Sc2RuPd in Fm-3m by DFT (r2SCAN) -> EPC constant λ 0.076, electron mean free path at 300 K 35.47 nm